DFT results

Fe18CoGa4Te4 in P4/mmm; DFT (r2SCAN); energy of formation -0.03 eV/atom
Mo2S3 in P21/m; DFT-PBE; computed band gap 0.00 eV
BaGa2Te4 in Cccm, no. 66; HSE06+SOC; undoped conductivity over relaxation time (600 K) 0.00035 ×10¹⁸ per Ω m s; undoped conductivity over relaxation time (900 K) 0.015 ×10¹⁸ per Ω m s
YCr(PO4)2 in P-3m1, no. 164; r²SCAN+U; distance to the next valence band of its spin 0.09 eV
Mg3Pd4Ga2 in P-3m1, no. 164, (0001) plane strained biaxially by -1.2%; hybrid DFT (HSE06); volume 15.3 Å³/atom
Ti2MnCo in P4/mmm, no. 123; DFT (r2SCAN); quadrupole coupling size (Mn) 23.7 MHz; highest NQR line (Mn) 7.10 MHz; field gradient Vzz (Co) 2.99 ×10²¹ V/m²; field gradient's asymmetry (Co) 0.00; quadrupole coupling size (Co) 30.4 MHz; highest NQR line (Co) 6.52 MHz
SrPd5Sn3(010) surface in Cmcm, no. 63; RPBE; work function 3.78 eV
SrS3 in Aea2; r²SCAN+SOC; undoped Seebeck coefficient with scattering by density of states (900 K) 622 μV/K
Sr4ZrTi3O12(001) surface in P4/mmm, no. 123, terminated by ZrO2 over SrO, from the bulk band edges; hybrid DFT (HSE06); surface electron affinity 2.30 eV
Ba2CaSe3 in P-3m1; r²SCAN+rVV10; mean on site force constant (Ba) 76 N/m; mean on site force constant (Ca) 60 N/m; mean on site force constant (Se) 66 N/m
Fr4RaSr2CaBi4 in Pmn2_1, no. 31; r²SCAN+rVV10; volume 46.7 Å³/atom
Li2PbMnCl6 in R-3, no. 148; PBEsol+DMFT; largest lasting moment of a d shell in the paramagnet 4.867 μB; largest instantaneous moment of a d shell 4.880 μB
CdBeHg2Te4 in I-42m; WC; mean electron mass 0.04 m_e
YPt7Si2 in I4/mmm, no. 139; DFT (r2SCAN); absorption of a small sphere in water (400 to 700 nm) 12 μm²/μm³; absorption of a small sphere in water (700 to 1350 nm) 5.4 μm²/μm³
RbHgFe2Cl8 in C2/m, no. 12; r²SCAN+U+rVV10; nearest neighbours (Fe–Cl) 2.19 Å; nearest neighbours (Hg–Cl) 2.91 Å; nearest neighbours (Rb–Cl) 3.20 Å
Mg6Bi2AsN in Fm-3m, no. 225; hybrid DFT (HSE06); electronic permittivity 15.8; refractive index 3.97; birefringence 0.000; reflectance below the gap 0.357; electronic polarisability 40.8 Å³ per formula unit
Hg2PdPuO6 in C2/m; r²SCAN shifted to the HSE06 gap; refractive index at 589 nm (nearly perpendicular to the bc plane) 3.02; refractive index at 589 nm (at 23° from c) 3.49; refractive index at 589 nm (at 22° from b) 3.58
GaN channel with an amorphous Pr2Zr2O7 dielectric; r²SCAN with hybrid band edges (remark: a learned potential made the glass; 4f levels left out); hole barrier 0.726 eV
CeUSbN2 in I4mm, no. 107; DFT (r2SCAN); quadrupole coupling size (N) 0.359 MHz; highest NQR line (N) 0.274 MHz
YFBr2 in P6_3/mmc, no. 194, 2D form, 2-layer; DFT (LDA); cleavage energy 0.19 J/m2
Ca2Cu4AuGe3 in P-4m2; DFT (r2SCAN); absorption of a small sphere in water (400 to 700 nm) 27 μm²/μm³; absorption of a small sphere in water (700 to 1350 nm) 4.7 μm²/μm³
HfTiN2 in R-3m, no. 166; Eliashberg theory (on r²SCAN's linear response, with PBEsol's spin-orbit correction); Sommerfeld coefficient γ in r2SCAN, with any correction for spin-orbit coupling 6.59 mJ/(mol K²); superconducting temperature by anisotropic Eliashberg theory in r2SCAN, with any correction for spin-orbit coupling 11.5 K; electron-phonon coupling λ 0.80; superconducting temperature by isotropic Eliashberg theory 10.6 K; spread of the superconducting gap over the Fermi surface in r2SCAN, with any correction for spin-orbit coupling 48 %; London penetration depth without defects 38 nm
chalcopyrite-type CuPN2, Mn atom occupying a Cu lattice site (MnCu), in equilibrium with the host's decomposition products; r²SCAN with HSE06 band edges; formation energy with Fermi level at valence band top (charge 0) 1.93 eV; formation energy with Fermi level at valence band top (charge -1) 5.53 eV; formation energy with Fermi level at valence band top (charge -2) 9.22 eV
As2O5(101) with a NiSb2(110) overlayer; r²SCAN+rVV10 (remark: this method failed a lab check: work of separation); work of separation 1.30 J/m²